Calculated properties

## Zr2SnPt [Amm2], 1 + 1 superlattice
PBEsol results
average distance from Pt to its 9 nearest neighbors: 2.893 Å